DFT results

Compound & Space group & Method & Result \\
\hline
Li$_{2}$HfN$_{2}$ & #164 & r2SCAN & cell volume (5 atoms) 49.40 Å³ \\
Co & #227 & PBEsol & cell volume 263.8 Å³; number of atoms in the cell 24; volume per atom 10.99 Å³ \\
CsRbYTlCl6 & F-43m & PET-MAD-S 1.6 (machine-learned potential) & cell volume 1455 Å³; number of atoms in the cell 40 \\
Pt$_{2}$Ni$_{3}$Si$_{2}$ & #12 & HSE06 & cell volume (Z = 2) 171.5 Å³ \\
NiSi$_{2}$ & #164 & SevenNet-l3i5 (machine-learned potential) & cell volume 39.39 Å³; number of atoms in the cell 3 \\
TaPd$_{2}$ & #71 & r2SCAN & cell volume (6 atoms) 93.24 Å³; volume per atom 15.54 Å³ \\
Co$_{2}$BeB$_{2}$ & #65 & r2SCAN & cell volume (Z = 2) 77.90 Å³; volume per atom 7.790 Å³ \\
Ir4Al3Sn3 & P2/m & r2SCAN & cell volume 175.1 Å³; number of formula units Z 1; volume per atom 17.51 Å³ \\
Hf3Nb3Pt2 & Pmm2 & PBEsol & cell volume (Z = 1) 143.1 Å³; volume per atom 17.88 Å³ \\
Sc$_{2}$Te$_{3}$ & #167 & PBEsol & cell volume (hexagonal axes, 30 atoms) 871.6 Å³ \\
Li$_{2}$MgGeTe$_{4}$ & #82 & r2SCAN & cell volume 504.5 Å³; number of atoms in the cell 16 \\
Ni$_{2}$InSn & #187 & LDA & cell volume (4 atoms) 65.53 Å³ \\